At the r²SCAN level, SmAsS [Pnma] shows an interband ε2 (0.5 eV) of 17, an interband ε2 (0.75 eV) of 18, an interband ε2 (1 eV) of 18, an interband ε2 (1.25 eV) of 15, an interband ε2 (1.5 eV) of 14 and an interband ε2 (2 eV) of 18.

According to r²SCAN, Au3In [Pmmn] has an interband ε2 (3 eV) of 8.5 and an interband ε2 (5 eV) of 4.0.

At the r²SCAN level, Mg2Ir6B [Fm-3m] shows an interband ε2 (3 eV) of 13 and an interband ε2 (5 eV) of 8.6.

According to r²SCAN, Fe2Co5Ni [I4/mmm] has an interband ε2 (0.5 eV) of 52, an interband ε2 (0.75 eV) of 41, an interband ε2 (1 eV) of 28, an interband ε2 (1.25 eV) of 24, an interband ε2 (1.5 eV) of 26 and an interband ε2 (2 eV) of 22.

According to r²SCAN, TiCuGaSi [P4/nmm] has an interband ε2 (0.5 eV) of 54, an interband ε2 (0.75 eV) of 46, an interband ε2 (1 eV) of 29, an interband ε2 (1.25 eV) of 19, an interband ε2 (1.5 eV) of 18 and an interband ε2 (2 eV) of 16.

At the r²SCAN level, AgNiSe2 [R-3m] shows an interband ε2 (3 eV) of 6.6 and an interband ε2 (5 eV) of 6.4.

According to r²SCAN, SrCaRuO4 [I4mm] has an interband ε2 (3 eV) of 2.3 and an interband ε2 (5 eV) of 2.5.

According to r²SCAN, SrAg2As2 [I4/mmm] has an interband ε2 (3 eV) of 9.2 and an interband ε2 (5 eV) of 9.5.

According to r²SCAN, LaCu3Si [Cmcm] has an interband ε2 (0.5 eV) of 73, an interband ε2 (0.75 eV) of 49, an interband ε2 (1 eV) of 41, an interband ε2 (1.25 eV) of 33, an interband ε2 (1.5 eV) of 25 and an interband ε2 (2 eV) of 11.

According to r²SCAN, ScFeRh2 [P4/mmm] has an interband ε2 (3 eV) of 17 and an interband ε2 (5 eV) of 11.

According to r2SCAN+rVV10, La4Cu3Bi8 [P-4m2] has an interband ε2 (3 eV) of 17 and an interband ε2 (5 eV) of 8.2.

At the r²SCAN level, Sc2ZnGa2 [P4/mbm] shows an interband ε2 (0.5 eV) of 34, an interband ε2 (0.75 eV) of 27, an interband ε2 (1 eV) of 33, an interband ε2 (1.25 eV) of 30, an interband ε2 (1.5 eV) of 26 and an interband ε2 (2 eV) of 18.

According to r²SCAN, YScInAl [P4mm] has an interband ε2 (0.5 eV) of 21, an interband ε2 (0.75 eV) of 19, an interband ε2 (1 eV) of 29, an interband ε2 (1.25 eV) of 38, an interband ε2 (1.5 eV) of 35 and an interband ε2 (2 eV) of 25.

At the r²SCAN level, Sc3RuSi3 [C2/m] shows an interband ε2 (0.5 eV) of 56, an interband ε2 (0.75 eV) of 44, an interband ε2 (1 eV) of 28, an interband ε2 (1.25 eV) of 23, an interband ε2 (1.5 eV) of 15 and an interband ε2 (2 eV) of 14.

At the r2SCAN+rVV10 level, BaSrPdCu [R3m] shows an interband ε2 (0.5 eV) of 22, an interband ε2 (0.75 eV) of 31, an interband ε2 (1 eV) of 19, an interband ε2 (1.25 eV) of 15, an interband ε2 (1.5 eV) of 14 and an interband ε2 (2 eV) of 7.9.

At the r²SCAN level, CaAgGa [C2/m] shows an interband ε2 (0.5 eV) of 50, an interband ε2 (0.75 eV) of 39, an interband ε2 (1 eV) of 33, an interband ε2 (1.25 eV) of 26, an interband ε2 (1.5 eV) of 20 and an interband ε2 (2 eV) of 19.

At the r²SCAN level, LaPd2Ga [Pnma] shows an interband ε2 (0.5 eV) of 65, an interband ε2 (0.75 eV) of 40, an interband ε2 (1 eV) of 34, an interband ε2 (1.25 eV) of 24, an interband ε2 (1.5 eV) of 27 and an interband ε2 (2 eV) of 19.

At the r²SCAN level, Ba2Ag3Sn6 [P-62m] shows an interband ε2 (0.5 eV) of 81, an interband ε2 (0.75 eV) of 47, an interband ε2 (1 eV) of 29, an interband ε2 (1.25 eV) of 32, an interband ε2 (1.5 eV) of 29 and an interband ε2 (2 eV) of 24.

At the r²SCAN level, Y2Rh2ZnAl [Ibam] shows an interband ε2 (3 eV) of 12 and an interband ε2 (5 eV) of 6.2.

According to r²SCAN, Ni2Ge [Pnma] has an interband ε2 (0.5 eV) of 43, an interband ε2 (0.75 eV) of 46, an interband ε2 (1 eV) of 36, an interband ε2 (1.25 eV) of 28, an interband ε2 (1.5 eV) of 24 and an interband ε2 (2 eV) of 16.

According to r²SCAN, Mg5Sn2 [Ibam] has an interband ε2 (0.5 eV) of 50, an interband ε2 (0.75 eV) of 36, an interband ε2 (1 eV) of 31, an interband ε2 (1.25 eV) of 29, an interband ε2 (1.5 eV) of 35 and an interband ε2 (2 eV) of 37.

At the r²SCAN level, MgHfZr2 [R3m] shows an interband ε2 (3 eV) of 12 and an interband ε2 (5 eV) of 7.1.

At the r²SCAN level, Hf3Ru4Ga [Pmmm] shows an interband ε2 (0.5 eV) of 28, an interband ε2 (0.75 eV) of 17, an interband ε2 (1 eV) of 11, an interband ε2 (1.25 eV) of 15, an interband ε2 (1.5 eV) of 20 and an interband ε2 (2 eV) of 18.

At the r²SCAN level, RhPtGa3 [Immm] shows an interband ε2 (3 eV) of 13 and an interband ε2 (5 eV) of 8.7.

At the r²SCAN level, MgAg2Zn9 [R-3m] shows an interband ε2 (0.5 eV) of 53, an interband ε2 (0.75 eV) of 38, an interband ε2 (1 eV) of 49, an interband ε2 (1.25 eV) of 64, an interband ε2 (1.5 eV) of 65 and an interband ε2 (2 eV) of 35.

At the r²SCAN level, La2Pd3PtSi4 [P-4m2] shows an interband ε2 (3 eV) of 8.1 and an interband ε2 (5 eV) of 7.5.

According to r²SCAN, SrAu2GaGe [P4/nmm] has an interband ε2 (0.5 eV) of 45, an interband ε2 (0.75 eV) of 35, an interband ε2 (1 eV) of 25, an interband ε2 (1.25 eV) of 19, an interband ε2 (1.5 eV) of 14 and an interband ε2 (2 eV) of 18.

According to r²SCAN, BaMgZn2Al [I4mm] has an interband ε2 (3 eV) of 9.3 and an interband ε2 (5 eV) of 3.4.

According to r²SCAN, BaCu3Se3 [Pm-3n] has an interband ε2 (3 eV) of 7.7 and an interband ε2 (5 eV) of 5.1.

According to r²SCAN, NiPd3 [I4/mmm] has an interband ε2 (0.5 eV) of 107, an interband ε2 (0.75 eV) of 65, an interband ε2 (1 eV) of 47, an interband ε2 (1.25 eV) of 37, an interband ε2 (1.5 eV) of 30 and an interband ε2 (2 eV) of 17.

At the r²SCAN level, Ca3Mg4Ge4 [Immm] shows an interband ε2 (3 eV) of 21 and an interband ε2 (5 eV) of 5.3.

At the r2SCAN+rVV10 level, WMo3Te4S4 [P-6m2] shows an interband ε2 (3 eV) of 12 and an interband ε2 (5 eV) of 13.